{"compound": "C26H26N2S4", "space_group": "P1", "method": "r2SCAN+rVV10", "volume of the unit cell [Å³]": 577.1, "number of formula units Z": 1}